Formula	Symmetry	Method	Result
LaAlSe2	Pm	PET-OMAD-S (machine-learned potential)	conventional cell volume 96.53 Å³; number of formula units Z 1
RuSn2	I4/mcm	PBEsol	conventional cell volume 230.6 Å³; number of formula units Z 4
monoclinic H2CdF4	C2/m	PET-OMAD-S (machine-learned potential)	conventional cell volume (14 atoms) 149.1 Å³
Ruddlesden-Popper Ba4Zr3S10	I4/mmm	PBE0	conventional cell volume 892.7 Å³; number of atoms in the cell 34; volume per atom 26.26 Å³
orthorhombic Fe2WMoS8	Imm2	rev-vdW-DF2	conventional cell volume 410.7 Å³; number of formula units Z 2
orthorhombic Y4P3Sb	Cmmm	PBEsol	conventional cell volume (16 atoms) 377.0 Å³
tetragonal KAgBeF4	I-4	r²SCAN+rVV10	conventional cell volume 203.0 Å³; number of formula units Z 2; volume per atom 14.50 Å³
orthorhombic Co2Cu2NiAg	Amm2	SevenNet-0 (machine-learned potential)	conventional cell volume 150.0 Å³; number of formula units Z 2